[r2SCAN meta-GGA] BiMgTeO6 (P-31c): average Bader volume of Bi = 15.6 Å^3, average Bader volume of Mg = 4.5 Å^3, average Bader volume of Te = 8.5 Å^3, average Bader volume of O = 13.7 Å^3